r2SCAN meta-GGA run on orthorhombic YNiGa3 (space group Pnma) finished: interband ε2 averaged over 800–2500 nm = 36
r2SCAN+rVV10 run on tetragonal MgXe2 (space group P4/nmm) finished: interband part of Im ε(ω) at a photon energy of 0.5 eV = 16, interband part of Im ε(ω) at a photon energy of 0.75 eV = 25, interband part of Im ε(ω) at a photon energy of 1 eV = 5.1, interband part of Im ε(ω) at a photon energy of 1.25 eV = 2.2, interband part of Im ε(ω) at a photon energy of 1.5 eV = 1.1, interband part of Im ε(ω) at a photon energy of 2 eV = 0.39
r2SCAN meta-GGA run on InGaO2 (space group R-3m) finished: modulus of rigidity (G) = 83 GPa, Young's modulus = 211 GPa
r2SCAN with HSE06 band edges run on monoclinic Zr3O3N2 (space group Cm), C_N defect, under growth conditions most conducive to the defect, on the 2a site at (0.09, 0, 0.18) (remark: further charges may be stable) finished: defect formation enthalpy with the Fermi energy at midgap = 2.82 eV
HSE06 hybrid DFT run on triclinic MoSe3SBr (space group P-1) finished: calculated smallest valence-to-conduction band separation at the same k-point = 2.11 eV, calculated Eg^SOC = 1.86 eV
HSE06 hybrid DFT run on tetragonal HoLa2O4Cl (space group P4/mmm) finished: calculated electronic band gap = 3.70 eV
r2SCAN with spin–orbit coupling run on tetragonal Al2Te5 (space group I4/m) finished: Eg (r2SCAN+SOC) = 1.30 eV
HSE06 hybrid DFT run on a-Ta2O5, Al_Ta defect (remark: this method failed its lab check; a learned potential made the glass) finished: standard deviation over sites of the 0/-1 transition level above the valence band edge = 0.25 eV, standard deviation over sites of the -1/-2 transition level above the valence band edge = 0.21 eV, standard deviation over sites of the 0/-2 transition level above the valence band edge = 0.16 eV
r2SCAN+rVV10 run on monoclinic La4AgSe2S (space group P2/m) finished: Ag 4d PDOS at EF (states/eV/Ag atom) = 0.047, La 5d PDOS at EF (states/eV/La atom) = 1.08, La 4f PDOS at EF (states/eV/La atom) = 0.14, Se 4p PDOS at EF (states/eV/Se atom) = 0.11, S 3p PDOS at EF (states/eV/S atom) = 0.058
r2SCAN meta-GGA run on orthorhombic Na2Mg2RuH8 (space group Pbam) (remark: without LO-TO splitting) finished: highest phonon wavenumber at q = 0 (without LO–TO splitting) = 1929 cm-1
r2SCAN meta-GGA run on Hf3ZrPd2 (space group P4mm) finished: wavelength at the reflectance minimum = 420 nm, reflectivity at the dip = 53 %
HSE06 hybrid DFT run on orthorhombic HfTi2Os3Al6 (space group Imm2) finished: calculated electronic band gap = 0.58 eV
r2SCAN meta-GGA run on monoclinic BaCaGeO4 (space group P21/m) finished: electric field gradient Vzz at Ba = -14.6 ×10²¹ V/m², (Vxx − Vyy)/Vzz at the Ba site = 0.16, absolute value of the nuclear quadrupole coupling constant of barium = 83.1 MHz, position of the highest-frequency peak in the barium NQR spectrum = 41.7 MHz, electric field gradient Vzz at Ca = -2.14 ×10²¹ V/m², (Vxx − Vyy)/Vzz at the Ca site = 0.55
r2SCAN+rVV10 run on orthorhombic Rb2AuNbS4 (space group Fddd) finished: electron DOS effective mass = 1.6 mₑ, CB effective density of states at 300 K = 5e+19 cm⁻³, energy difference between the first and second conduction bands = 0.06 eV, valence-band hole effective mass = 1.3 mₑ, m*_DOS,h = 2.1 mₑ, effective valence band density of states (300 K) = 7.7e+19 cm⁻³
DFT-LDA run on rhombohedral Ba4IrO6 (space group R-3c) (remark: doubtful: it includes the strain energy of another functional's geometry) finished: formation enthalpy = -2.62 eV atom⁻¹
GGA-PBEsol run on rhombohedral ZnAl4P4S (space group R3m) finished: min. optical phonon freq. at Γ (imag. as negative) = 60.09 cm-1, average ε∞ = 7.872, directionally averaged long-wavelength refractive index = 2.806, birefringence Δn (ne − no) = 0.007
HISS run on monoclinic ZrScAg2Ga2 (space group C2/m) finished: density of states within about 0.4 eV of the Fermi energy = 0.481 states/eV per atom, mixing energy relative to ScAgGa and ZrAgGa in the P63/mmc structure = 3.173 meV/atom
r2SCAN+rVV10 run on triclinic C14H12ClNO3S (space group P-1) finished: electric field gradient Vzz at N = -8.49 ×10²¹ V/m², (Vxx − Vyy)/Vzz at the N site = 0.44, absolute value of the nuclear quadrupole coupling constant of nitrogen = 4.19 MHz, position of the highest-frequency peak in the nitrogen NQR spectrum = 3.61 MHz, electric field gradient Vzz at S = 5.70 ×10²¹ V/m², (Vxx − Vyy)/Vzz at the S site = 0.15
SOGGA run on tetragonal NbCrN (space group P4/nmm), biaxially strained by -0.8% in the (100) plane finished: density of states within about 0.2 eV of the Fermi energy = 0.377 states/eV per atom, E(ε) − E(0) = 2.575 meV/atom, average in-plane normal stress (+ tensile, − compressive) = -4.588 GPa
Tersoff (force field) run on zinc-blende Si0.5Ge0.5 (space group F-43m), +3.6% strain applied along the [001] axis finished: min. optical phonon freq. at Γ (imag. as negative) = 421.2 cm-1
HSE06 hybrid DFT run on monoclinic Ga3Al4N7 (space group Cm), Ge_Ga defect (site 1 of 3), site fraction 1/6 finished: calculated maximum gap around the Fermi energy = 4.083 eV, calculated HOMO-LUMO gap = 0.000 eV
r2SCAN meta-GGA run on Mg4In5Al (space group P4/mmm) finished: interband part of Im ε(ω) at a photon energy of 0.5 eV = 67, interband part of Im ε(ω) at a photon energy of 0.75 eV = 38, interband part of Im ε(ω) at a photon energy of 1 eV = 37, interband part of Im ε(ω) at a photon energy of 1.25 eV = 36, interband part of Im ε(ω) at a photon energy of 1.5 eV = 32, interband part of Im ε(ω) at a photon energy of 2 eV = 25
GGA-PBEsol run on monoclinic TiGaF5 (space group C2/c), Cl_F defect (site 3 of 3), site fraction 1/20 finished: a = 9.184 Å, unit cell dimension b = 7.521 Å, cell parameter along the c axis = 7.485 Å, average distance from the dopant site to its nearest neighbor = 2.385 Å, change in average atomic volume = 5.226 %
r2SCAN+rVV10 with HSE06 band edges run on trigonal WSeS (space group P-3m1), Pm_W defect, growth conditions most conducive to defect formation (remark: further charges may be stable) finished: formation energy at the VBM for charge state +1 = 5.14 eV, formation energy at the VBM for charge state 0 = 4.94 eV, formation energy at the VBM for charge state -1 = 5.26 eV